Computed values

r2SCAN run on Ga2 O7 Ti2 (I4/m) finished: unit cell volume = 991.8 Å³, number of formula units Z = 8, volume per atom = 11.27 Å³
PET-OMat-S (machine-learned potential) run on Ge2 Ni1 Ta1 (P4/mmm) finished: unit cell volume = 59.57 Å³, number of atoms in the cell = 4